Task: estimate the r2SCAN+U result for Li2Al2CrSbO8 (Cm, #8).
Answer: unit cell volume 536.5 Å³ and number of formula units Z 4

Task: estimate the PET-MAD-S 1.6 (machine-learned potential) result for In2Al5As5Sb2 (R3m, #160).
Answer: unit cell volume (hexagonal axes, Z = 3) 1102 Å³

Q: What does r²SCAN give for Zr2ZnAs (P2_1/m, #11)?
A: The unit cell volume (8 atoms) is 148.7 Å³.

Task: estimate the vdW-DF2 result for Ba2OsBiO6 (R-3, #148) (remark: not the ground state).
Answer: unit cell volume (hexagonal axes, 30 atoms) 506.7 Å³ and volume per atom 16.89 Å³

Q: What does GGA-PBEsol give for NaAlSTe (I2_12_12_1, #24)?
A: The unit cell volume (Z = 4) is 427.1 Å³.

Q: What does r²SCAN give for CaIn2S4 (calcium indium sulfide) (P4_122, #91)?
A: The unit cell volume (28 atoms) is 677.3 Å³.

Task: estimate the r2SCAN+D4 result for TiTeSe (C2/m, #12).
Answer: unit cell volume (12 atoms) 302.2 Å³

Q: What does GGA-PBEsol give for Pb5CdSe6 (C2/m)?
A: The unit cell volume is 655.8 Å³, the number of atoms in the cell is 24 and the volume per atom is 27.32 Å³.

Task: estimate the MACE-MPA-0 (machine-learned potential) result for Zr2HfSiO8 (I-4m2, #119).
Answer: unit cell volume 301.8 Å³ and number of formula units Z 2

Q: What does r²SCAN give for NaAl2S3I (Cm, #8)?
A: The unit cell volume is 371.9 Å³, the number of atoms in the cell is 14 and the volume per atom is 26.56 Å³.

Q: What does PET-OMAD-S (machine-learned potential) give for ScBN2 (R3m, #160)?
A: The unit cell volume (hexagonal axes, Z = 3) is 117.7 Å³ and the volume per atom is 9.806 Å³.

Task: estimate the r²SCAN result for Ti5Ni3 (I4/mcm, #140).
Answer: unit cell volume 458.2 Å³ and number of atoms in the cell 32

Task: estimate the r²SCAN result for MoMnCo2 (Fm-3m).
Answer: unit cell volume (Z = 4) 202.7 Å³ and volume per atom 12.67 Å³

Q: What does GGA-PBE give for SmInF6 (Imma)?
A: The unit cell volume is 816.6 Å³ and the number of formula units Z is 4.

Q: What does AM05 give for zinc-blende ZnSe?
A: The unit cell volume is 185.1 Å³ and the number of atoms in the cell is 8.

Task: estimate the HSE06 result for VPd5Zn (P4/mmm, #123).
Answer: unit cell volume (Z = 1) 105.9 Å³ and volume per atom 15.13 Å³

Task: estimate the r2SCAN+rVV10 result for MgPt3TlSb (P63/mmc).
Answer: unit cell volume 243.1 Å³, number of formula units Z 2 and volume per atom 20.26 Å³

Q: What does HSE06 give for CaBi2Te4 (R-3m, #166)?
A: The unit cell volume (hexagonal axes) is 754.7 Å³ and the number of atoms in the cell is 21.

Q: What does r2SCAN+rVV10 give for In2TeO6 (indium tellurate) (P312, #149)?
A: The unit cell volume (9 atoms) is 110.0 Å³.

Q: What does r²SCAN give for NaLiZrWN4 (Pc)?
A: The unit cell volume (Z = 2) is 229.6 Å³.

Task: estimate the r²SCAN result for MgHfPtZn (F-43m, #216).
Answer: unit cell volume 269.9 Å³ and number of formula units Z 4

Task: estimate the PET-MAD-S 1.6+D3(BJ) (machine-learned potential) result for InGaSe2 (P63mc).
Answer: unit cell volume (8 atoms) 215.0 Å³

Q: What does PET-OMat-S (machine-learned potential) give for costibite CoSbS (Pmn21)?
A: The unit cell volume is 103.2 Å³ and the number of atoms in the cell is 6.

Task: estimate the r²SCAN result for Ba3Ga2Sn2 (Immm, #71).
Answer: unit cell volume (Z = 2) 491.5 Å³

Task: estimate the MACE-MPA-0+D3(BJ) (machine-learned potential) result for AlNbO4 (P21/c).
Answer: unit cell volume (12 atoms) 127.0 Å³

Q: What does r²SCAN give for MgPbPAs (I2_12_12_1, #24)?
A: The unit cell volume is 444.6 Å³ and the number of formula units Z is 4.

Q: What does GGA-PBEsol give for AgCu2VSe4 (P-42m, #111)?
A: The unit cell volume is 183.6 Å³, the number of atoms in the cell is 8 and the volume per atom is 22.95 Å³.

Q: What does rVV10 give for Sb3AsS6 (P2_1/m, #11)?
A: The unit cell volume (Z = 2) is 512.7 Å³.

Q: What does r²SCAN give for SrBiAsO6 (P312)?
A: The unit cell volume is 128.1 Å³ and the number of atoms in the cell is 9.

Task: estimate the r²SCAN result for Cu2Te (copper(I) telluride) (P-3m1, #164).
Answer: unit cell volume (6 atoms) 117.7 Å³

Task: estimate the vdW-DF3-opt2 result for Pb2SnAs2 (R-3m, #166).
Answer: unit cell volume (hexagonal axes) 418.8 Å³ and number of atoms in the cell 15

Q: What does PBE+U give for Ba6Ru2CoO12 (Cm, #8)?
A: The unit cell volume is 661.5 Å³, the number of atoms in the cell is 42 and the volume per atom is 15.75 Å³.